r2SCAN+rVV10 run on InSbSe4 (P2/m) finished: onset of interband transitions = 0.42 eV, α_s (opaque sample) = 68 %, T_lum (film thickness 10 nm) = 59 %, hyperbolic spectral bandwidth Δ(ħω) = 0.00 eV, mean ε2 over 800–2500 nm (interband only, no Drude term) = 7.2
r2SCAN+rVV10 run on ordered MoTe0.5Se0.5S (P3m1) finished: onset of interband transitions = 0.98 eV, α_s (opaque sample) = 60 %, T_lum (film thickness 10 nm) = 29 %, hyperbolic spectral bandwidth Δ(ħω) = 0.00 eV, mean ε2 over 800–2500 nm (interband only, no Drude term) = 1.9